[DFT-LDA] SrCa2Te3 (P-3m1): bulk modulus K = 43 GPa
[r2SCAN+rVV10] wurtzite-derived Zn2SbN3 (Cmc21): formation energy from the elements = -0.01 eV per atom
[r2SCAN meta-GGA] Sr2Pt3CuSb4 (P-4m2): number of 5p electrons per antimony atom in filled states = 3.7, DOS-weighted average of E − E_F over occupied Sb 5p states = -3.68 eV
[r2SCAN+rVV10] Ca3Cu2O4Br2 (I4/mmm): frequency of the highest phonon mode = 663 cm^-1, ω_LO,max at Γ = 663 cm^-1, average phonon frequency = 253 cm^-1, Debye temperature from the mean lattice vibrational frequency = 486 K, largest phonon band gap = 0 cm^-1, zero-point vibrational energy = 47.1 meV atom⁻¹
[r2SCAN meta-GGA] Cu4Zn4Ga (I4/mmm): interband ε_2 at 3 eV = 9.6, interband ε_2 at 5 eV = 6.4
[PET-OMAD-S (machine-learned potential)] Ti2SnGeO8 (Cmmm) (remark: without LO-TO splitting): top zone-centre optical mode = 770 cm^-1
[the Boltzmann equation for a metal (r2SCAN, scaled by Ziman's formula, with PBEsol's spin-orbit correction)] LuScSbTe (Pmma), spin-orbit: if heavy: phonon-limited resistivity at 77 K from the Ziman formula (r2SCAN, including any spin-orbit correction) = 4.16 micro-ohm cm
[r2SCAN meta-GGA] Hf3Cu4Si2 (P-62m): frequency of the highest phonon mode = 389 cm^-1, average phonon frequency = 193 cm^-1, Debye temperature from the mean lattice vibrational frequency = 370 K, largest phonon band gap = 87 cm^-1, zero-point vibrational energy = 35.9 meV atom⁻¹, c_v at 298 K = 0.244 J/(g K)
[r2SCAN meta-GGA] GdPd2Ag (P4/mmm), (212) facet: γ_surf = 1.25 J/m2
[r2SCAN meta-GGA] MgPdAu4 (C2/m): principal component of the electric field gradient at the magnesium site = -0.22 ×10²¹ V/m², η of the EFG at Mg = 0.85, Mg quadrupolar coupling magnitude = 1.06 MHz, highest-frequency Mg NQR line = 0.287 MHz, principal component of the electric field gradient at the palladium site = 5.40 ×10²¹ V/m², η of the EFG at Pd = 0.33
[DFT-LDA] KLiO (F-43m) (remark: doubtful): hole eff. mass (directional harmonic avg.) = 4.118 m_e
[r2SCAN+U] Zn3VO5 (P-1): largest local moment = 0.79 Bohr magnetons, net magnetization = 0.00 T, energy advantage of parallel spin alignment over the best alternative arrangement = -10 meV per magnetic atom
[DFT (PBEsol)] rock-salt NaCl: Hill-averaged Poisson ratio = 0.259, polycrystalline P-wave velocity = 4.628 km s⁻¹, polycrystalline shear wave velocity = 2.641 km s⁻¹, Debye temperature (elastic) = 312.4 K [measured: Poisson's ratio = 0.252 (rock salt, 295 K, Hill average of measured single-crystal constants, ultrasonic pulse), longitudinal speed of sound = 4.51 km/s (halite, 298 K, isotropic average from elastic moduli), transverse speed of sound = 2.605 km/s (rock salt, 297 K, Hill average from single-crystal constants, resonance), Debye temperature = 320 K (calorimetric, limit T to 0 K)]
[MACE-MPA-0+D3(BJ) (machine-learned potential)] LaGeTe3 (P-31m) (remark: without LO-TO splitting): top zone-centre optical mode = 257 cm^-1
[r2SCAN meta-GGA] AgCu2PSe4 (I-42m), (101) facet, terminated by a half-occupied layer of Ag over Se, from the bulk band edges: surface ionization potential = 4.77 eV
[r2SCAN meta-GGA] MgRuSn2 (Cmcm): partial DOS of Ru 4d states at E_F per eV and Ru atom = 0.45, partial DOS of Sn 5s states at E_F per eV and Sn atom = 0.028, partial DOS of Sn 5p states at E_F per eV and Sn atom = 0.16
[DFT (PBEsol)] Nb11B2N5 (Pmn2_1), (130) facet: γ_surf = 2.72 J/m2
[r2SCAN meta-GGA] Rb2ThMo3O12 (C2/c): second-order elastic constant C11 = 71.6 GPa, second-order elastic constant C12 = 27.7 GPa, second-order elastic constant C13 = 21.8 GPa, second-order elastic constant C22 = 43.2 GPa, second-order elastic constant C23 = 16.8 GPa, second-order elastic constant C33 = 72.0 GPa
[r2SCAN + SOC] Ba2IrO4 (P4/mmm): magnetocrystalline anisotropy energy per unit volume = 19.5 MJ/m³, anisotropy energy E_ani = 16 meV per magnetic atom
[r2SCAN meta-GGA] Ca3Al3NbSi2O14 (P321): Kurtz–Perry effective second-harmonic generation coefficient d_KP = 0.57 pm/V, largest nonlinear optical coefficient d with fundamental and second harmonic polarised in the same direction = 0.82 pm/V, Miller's rule coefficient Δ = 0.056 pm/V
[r2SCAN meta-GGA] V3Fe4Zn (R-3m): principal component of the electric field gradient at the zinc site = 0.48 ×10²¹ V/m², η of the EFG at Zn = 0.00, Zn quadrupolar coupling magnitude = 1.41 MHz, highest-frequency Zn NQR line = 0.422 MHz
[r2SCAN+rVV10] Cs2PaAt6 (Fm-3m): average Bader charge of Cs = 0.84 e, average Bader charge of Pa = 1.96 e, average Bader charge of At = -0.61 e
[r2SCAN meta-GGA] Cr3Mn (P4/mmm): principal component of the electric field gradient at the manganese site = -0.09 ×10²¹ V/m², η of the EFG at Mn = 0.00, Mn quadrupolar coupling magnitude = 0.755 MHz, highest-frequency Mn NQR line = 0.227 MHz
[r2SCAN+rVV10] K2TaBr6 (P2_1/c): hull distance = 2 meV atom⁻¹, cohesive energy = 3.59 eV per atom, ρ_calc = 4.37 g/cm^3, formation energy with SOC = -1.470 eV per atom